First-principles data

With r2SCAN, we obtain for TiPt8 [No. 139] a ρ_calc of 19.59 g cm⁻³, an E_coh per atom of 6.06 eV/atom and a N(E_F) of 0.97 per eV per atom.